Computed values

With r2SCAN+rVV10, we obtain for LiAuI6 [P-1] a valence band DOS mass of 3.4 m_e, an effective density of states for holes at T = 300 K of 1.6e+20 per cm³ and a splitting of the top two valence bands of 0.02 eV. With r2SCAN+rVV10, we obtain for monoclinic HoBr2Cl [C2/m, no. 12] a valence band DOS mass of 2.1 m_e, an effective density of states for holes at T = 300 K of 7.8e+19 per cm³ and a splitting of the top two valence bands of 0.18 eV. With r2SCAN+U+rVV10, we obtain for monoclinic CuMn3Cl8 [C2/m, no. 12] a valence band DOS mass of 3.6 m_e, an effective density of states for holes at T = 300 K of 1.7e+20 per cm³ and an energy separation to the next valence band of the same spin of 0.00 eV. Calculations on monoclinic CrP5O15 [Pc, no. 7] with r2SCAN+U+rVV10 yield a valence band DOS mass of 7.5 m_e, an effective density of states for holes at T = 300 K of 5.2e+20 per cm³ and an energy separation to the next valence band of the same spin of 0.00 eV.